Calculated properties

At the r²SCAN+rVV10 level, a (211)-oriented tetragonal Al2SbAs surface (space group I-42d) shows a γ_surf of 0.94 J m⁻².
At the r2SCAN meta-GGA level, orthorhombic Ti4YN6 (space group Cmcm) shows a bulk modulus B of 238 GPa.
At the r²SCAN+rVV10 level, triclinic C10H30N4NiO6 (space group P-1) shows a second-order elastic constant C44 of 6.6 GPa, a second-order elastic constant C55 of 3.6 GPa, a second-order elastic constant C66 of 5.1 GPa, a second-order elastic constant C14 of 1.3 GPa, a second-order elastic constant C15 of 1.8 GPa and a second-order elastic constant C16 of -2.4 GPa.
At the r²SCAN+rVV10 with HSE06 band edges level, Fm-3m CeO2(110) deposited on Pnma LaGaO3(001) shows a valence band offset Ev(CeO2) − Ev(LaGaO3) of -0.194 eV and a conduction band offset Ec(CeO2) − Ec(LaGaO3) of -2.22 eV.